DFT results

SnVF5 in Immm, no spin by PBEsol -> density of states within about 0.4 eV of the Fermi level 0.906 states/eV per atom, energy relative to the ferromagnetic start 732.5 meV per V atom
Nb4GaC2P in P-6m2, V_C×, 32-atom cell by r²SCAN -> density of states within about 0.4 eV of the Fermi level 0.396 states/eV per atom
Mg4RhNi in I422 by LDA -> density of states within about 0.4 eV of the Fermi level 0.442 states/eV per atom
HfVSe4 in P-3m1 by LDA -> density of states within about 0.4 eV of the Fermi level 0.540 states/eV per atom, spin polarisation near the Fermi level 58.51 %, largest spin moment on one atom 1.146 μB
Ga5B3N7Sb in P3m1 by rev-vdW-DF2 -> density of states within about 0.4 eV of the Fermi level 0.067 states/eV per atom
Sn5Ge7 in P-4m2 by HSEsol -> density of states within about 0.4 eV of the Fermi level 0.057 states/eV per atom
Sc4AgAuHgAl in C2/m by PBEsol -> density of states within about 0.4 eV of the Fermi level 0.858 states/eV per atom, highest zone-centre vibration of the computed cell 295.0 cm⁻¹, energy of mixing from Sc4Ag2HgAl and Sc4Au2HgAl in the R-3m structure -2.597 meV/atom
MoAl5 in C2/c by SOGGA11 -> density of states within about 0.4 eV of the Fermi level 0.263 states/eV per atom
Ti2Cr2AlC3 MAX phase, Mn_Cr, 8.33% Mn by r²SCAN -> density of states within about 0.4 eV of the Fermi level 0.342 states/eV per atom, spin polarisation near the Fermi level 26.79 %, net spin moment of the cell 23.9 μB, largest spin moment on one atom 2.599 μB
Hf4In in Immm by LDA -> density of states within about 0.4 eV of the Fermi level 1.061 states/eV per atom
VW3S4Se4 in Imm2 by LDA -> density of states within about 0.4 eV of the Fermi level 0.290 states/eV per atom
Sc8SnSb5 in I-4, Pb_Sb (site 1 of 2), 1 in 10 by TM -> density of states within about 0.4 eV of the Fermi level 0.900 states/eV per atom
In5GaS8 in I-4, neutral H interstitial, 28-atom cell by PBEsol -> density of states within about 0.4 eV of the Fermi level 0.219 states/eV per atom
LaNiRuAl2 in P4/nmm by r²SCAN-L -> density of states within about 0.4 eV of the Fermi level 0.690 states/eV per atom
TaWMo4 in C2/m by r²SCAN -> density of states within about 0.4 eV of the Fermi level 0.461 states/eV per atom, highest zone-centre vibration of the computed cell 283.0 cm⁻¹
Pd6BiO8 in Fm-3m by BLYP -> density of states within about 0.4 eV of the Fermi level 0.225 states/eV per atom